r2SCAN+rVV10 run on trigonal PdAg2Cs3Br9 (space group P-3m1, No. 164) finished: electrons per atom (filled shells, Br 4p) = 5.5, band centre from the Fermi level (filled shells, Br 4p) = -2.15 eV
r2SCAN run on orthorhombic Ti3Ge (space group Cmcm, No. 63) finished: electrons per atom (filled shells, Ti 3d) = 3.0, band centre from the Fermi level (filled shells, Ti 3d) = -1.38 eV, electrons per atom (filled shells, Ge 4s) = 1.4, band centre from the Fermi level (filled shells, Ge 4s) = -9.35 eV, electrons per atom (filled shells, Ge 4p) = 3.3, band centre from the Fermi level (filled shells, Ge 4p) = -3.32 eV
r2SCAN run on schafarzikite-type MgSb2O4 finished: electrons per atom (filled shells, Sb 5s) = 1.5, band centre from the valence band top (filled shells, Sb 5s) = -6.16 eV, electrons per atom (filled shells, Sb 5p) = 1.6, band centre from the valence band top (filled shells, Sb 5p) = -3.50 eV, electrons per atom (filled shells, O 2p) = 5.1, band centre from the valence band top (filled shells, O 2p) = -3.01 eV
r2SCAN run on Na4PbCe3S8 (space group R-3m) finished: electrons per atom (filled shells, Pb 6s) = 1.9, band centre from the Fermi level (filled shells, Pb 6s) = -6.71 eV, electrons per atom (filled shells, Pb 6p) = 1.5, electrons per atom (filled shells, Ce 5d) = 1.9
r2SCAN+rVV10 run on triclinic C9H11Br2NO5 (space group P-1, No. 2) finished: electrons per atom (filled shells, C 2p) = 2.6, band centre from the valence band top (filled shells, C 2p) = -4.63 eV, electrons per atom (filled shells, H 1s) = 0.7, band centre from the valence band top (filled shells, H 1s) = -4.98 eV, electrons per atom (filled shells, O 2p) = 4.4, band centre from the valence band top (filled shells, O 2p) = -3.44 eV
r2SCAN run on orthorhombic SnCuAgSe4 (space group Imma, No. 74) finished: electrons per atom (filled shells, Sn 5p) = 2.1, electrons per atom (filled shells, Se 4p) = 4.6, band centre from the Fermi level (filled shells, Se 4p) = -2.88 eV
r2SCAN+U run on monoclinic Li2Fe3P4O14 (space group P21/c, No. 14) finished: electrons per atom (filled shells, Fe 3d) = 6.2, band centre from the valence band top (filled shells, Fe 3d) = -3.27 eV, electrons per atom (filled shells, P 3p) = 1.1, band centre from the valence band top (filled shells, P 3p) = -7.13 eV, electrons per atom (filled shells, O 2p) = 5.1, band centre from the valence band top (filled shells, O 2p) = -4.79 eV
r2SCAN+rVV10 run on triclinic C6H10N6O4 (space group P-1, No. 2) finished: electrons per atom (filled shells, N 2p) = 4.0, band centre from the valence band top (filled shells, N 2p) = -4.72 eV
r2SCAN run on rhombohedral CoCu7SrBa7O24 (space group R3m, No. 160) finished: electrons per atom (filled shells, Ba 5p) = 5.9, band centre from the Fermi level (filled shells, Ba 5p) = -9.61 eV, electrons per atom (filled shells, Cu 3d) = 9.0, band centre from the Fermi level (filled shells, Cu 3d) = -3.23 eV, electrons per atom (filled shells, Co 3d) = 6.8, band centre from the Fermi level (filled shells, Co 3d) = -4.40 eV
r2SCAN run on rhombohedral Be17Ta2 (space group R-3m, No. 166) finished: electrons per atom (filled shells, Ta 5d) = 3.9, band centre from the Fermi level (filled shells, Ta 5d) = -2.62 eV
r2SCAN run on monoclinic Au2PdLa6 (space group P21/c, No. 14) finished: electrons per atom (filled shells, Au 5d) = 9.5, band centre from the Fermi level (filled shells, Au 5d) = -5.10 eV
r2SCAN run on rhombohedral Fe8Ti3Y (space group R3m, No. 160) finished: electrons per atom (filled shells, Y 4d) = 2.6, band centre from the Fermi level (filled shells, Y 4d) = -2.42 eV, electrons per atom (filled shells, Ti 3d) = 2.9, band centre from the Fermi level (filled shells, Ti 3d) = -1.96 eV, electrons per atom (filled shells, Fe 3d) = 6.8, band centre from the Fermi level (filled shells, Fe 3d) = -2.61 eV
r2SCAN+U run on trigonal InMnBiO6 (space group P-31c, No. 163) finished: electrons per atom (filled shells, In 5s) = 0.5, band centre from the valence band top (filled shells, In 5s) = -5.13 eV, electrons per atom (filled shells, In 5p) = 0.7, band centre from the valence band top (filled shells, In 5p) = -3.43 eV, electrons per atom (filled shells, O 2p) = 4.9, band centre from the valence band top (filled shells, O 2p) = -2.32 eV
r2SCAN run on RhIrP (space group F-43m) finished: electrons per atom (filled shells, Rh 4d) = 8.2, band centre from the Fermi level (filled shells, Rh 4d) = -3.10 eV, electrons per atom (filled shells, Ir 5d) = 7.9, band centre from the Fermi level (filled shells, Ir 5d) = -3.35 eV, electrons per atom (filled shells, P 3p) = 3.3, band centre from the Fermi level (filled shells, P 3p) = -6.29 eV
r2SCAN run on trigonal Zn8MoTa3 (space group P3m1, No. 156) finished: electrons per atom (filled shells, Ta 5d) = 4.6, band centre from the Fermi level (filled shells, Ta 5d) = -1.77 eV, electrons per atom (filled shells, Mo 4d) = 5.8, band centre from the Fermi level (filled shells, Mo 4d) = -1.72 eV, electrons per atom (filled shells, Zn 3d) = 9.9, band centre from the Fermi level (filled shells, Zn 3d) = -7.59 eV
r2SCAN run on tetragonal GaZnPd2La (space group I-4m2, No. 119) finished: electrons per atom (filled shells, Zn 3d) = 10, band centre from the Fermi level (filled shells, Zn 3d) = -7.43 eV, electrons per atom (filled shells, Ga 4s) = 1.3, band centre from the Fermi level (filled shells, Ga 4s) = -6.59 eV, electrons per atom (filled shells, Ga 4p) = 2.3, band centre from the Fermi level (filled shells, Ga 4p) = -2.97 eV